First-principles data

K2SnSb2Te6 (P-31m) by r2SCAN → unit cell volume (Z = 1) 413.6 Å³
intermetallic YRh₂In (P4/mmm, tetragonal) by r2SCAN → cell volume 71.44 Å³, number of atoms in the cell 4
L12 Au₃Cu by SCAN → unit cell volume 62.75 Å³, number of atoms in the cell 4, volume per atom 15.69 Å³
Ba3NiO4 (R-3c) by MACE-MPA-0+D3(BJ) (machine-learned potential) → cell volume V (hexagonal axes, 48 atoms) 902.5 Å³, volume per atom 18.80 Å³
titanium tin oxide (Ti₃SnO₈) (C222, orthorhombic) by r2SCAN+D3(BJ)-ATM → cell volume (Z = 2) 287.0 Å³, volume per atom 11.96 Å³
cubic perovskite AgNiF₃ by r2SCAN → unit cell volume (Z = 1) 61.04 Å³
SrSiF₆ (R3̄, rhombohedral) by PET-MAD-S 1.6 (machine-learned potential) → conventional cell volume (hexagonal axes) 329.4 Å³, number of atoms in the cell 24, volume per atom 13.72 Å³
Au3Al2GaTe6 (Cm) by PBEsol → volume of the unit cell (Z = 2) 724.9 Å³, volume per atom 30.20 Å³
iridium thallium bismuth oxide (IrTl₂BiO₈) (Cmmm, orthorhombic) by PBEsol (remark: doubtful) → cell volume 329.2 Å³, number of formula units Z 2
YInTeSe (R3m, rhombohedral) by PBEsol → volume of the unit cell (hexagonal axes, 12 atoms) 355.0 Å³
MnAl3 (I4/mmm) by r2SCAN → cell volume V 115.0 Å³, number of atoms in the cell 8
Ru₈Al₄Ge₃Si₆ (C2/c, monoclinic) by r2SCAN → unit-cell volume (Z = 4) 1182 Å³, volume per atom 14.07 Å³
Ga₄P₃Sb (P3m1, trigonal) by rMS-RPBEl → cell volume V (8 atoms) 182.2 Å³, volume per atom 22.77 Å³
hafnium zirconium tin telluride (HfZrSnTe₆) (P3m1, trigonal) by LDA → cell volume V (Z = 1) 259.3 Å³
Mg2ThBr6 (P3m1) by r2SCAN+rVV10 → unit cell volume 251.6 Å³, number of atoms in the cell 9
molybdenum manganese boride (MoMn₂B₄) (Immm, orthorhombic) by r2SCAN → volume of the unit cell 119.6 Å³, number of formula units Z 2, volume per atom 8.540 Å³
intermetallic BaAg₂ZnPb (Imm2, orthorhombic) by r2SCAN → cell volume (10 atoms) 257.9 Å³
α-SnO (P4/nmm) by r2SCAN+rVV10 → volume of the conventional unit cell 68.71 Å³, number of atoms in the cell 4
Nb3PS6 (P21/m) by GFN1-xTB (tight binding) → cell volume 327.1 Å³, number of atoms in the cell 20
Ta₄SnC₂S (P6̄m2, hexagonal) by r2SCAN → unit cell volume 117.8 Å³, number of formula units Z 1
MgCd2S3 (Cmc21) by r2SCAN+rVV10 → unit cell volume 578.2 Å³, number of atoms in the cell 24
CaLiSb (I4/mmm) by r2SCAN → unit cell volume (12 atoms) 316.6 Å³, volume per atom 26.38 Å³
magnesium nickel oxide (Mg₂NiO₃) (Immm, orthorhombic) by SevenNet-0 (machine-learned potential) → unit-cell volume (Z = 2) 114.3 Å³, volume per atom 9.521 Å³
Na6GeO (P-6m2) by PBE → conventional cell volume (8 atoms) 185.4 Å³, volume per atom 23.17 Å³